Computed values

crystal	space group	functional	remark	result
Nb3Ni2	I4/mmm	r²SCAN	-	unit cell volume (Z = 2) 151.1 Å³
Ge7Si	P-43m	GGA-PBEsol	-	unit cell volume (8 atoms) 180.6 Å³
ClCuTe2	Pcca	optB86b-vdW	-	volume of the conventional unit cell 422.4 Å³; number of atoms in the cell 16
O6SSi3	P1	r²SCAN	-	unit cell volume (Z = 4) 618.8 Å³; volume per atom 15.47 Å³
BGa2InP4	Amm2	GFN1-xTB (tight binding)	-	cell volume (Z = 2) 330.3 Å³
Hf3O8W	Cmmm	GGA-PBEsol	-	unit-cell volume (Z = 2) 290.4 Å³; volume per atom 12.10 Å³
AgBaSe3Tm	Cmcm	r²SCAN+rVV10	-	unit cell volume (24 atoms) 627.1 Å³
Nb6SeTe	Pm-3	HSE06	-	conventional cell volume (8 atoms) 138.2 Å³; volume per atom 17.27 Å³
PbBiInTe4	I-4m2	PET-MAD-S 1.6 (machine-learned potential)	-	volume of the unit cell 498.6 Å³; number of atoms in the cell 14; volume per atom 35.61 Å³
Ba4SeSTe2	Pmm2	SCAN	-	cell volume V 313.9 Å³; number of atoms in the cell 8
AsI3	R-3	PBE+D3	it relaxed far from the starting structure	unit cell volume (hexagonal axes, 24 atoms) 868.8 Å³
Nb3NiZn	I4mm	PET-OMat-S (machine-learned potential)	-	unit cell volume 161.4 Å³; number of formula units Z 2; volume per atom 16.14 Å³
F6LiMg2Na	Amm2	PET-OMat-S+D3(BJ) (machine-learned potential)	-	cell volume V (20 atoms) 211.4 Å³
Al2AuLi	Fm-3m	r²SCAN	-	cell volume V (Z = 4) 238.2 Å³
Pd8Te	I4/mmm	GGA-PBEsol	-	volume of the conventional unit cell 273.2 Å³; number of formula units Z 2; volume per atom 15.18 Å³
AlLuPd	Pnma	HISS	-	cell volume V (12 atoms) 228.3 Å³; volume per atom 19.03 Å³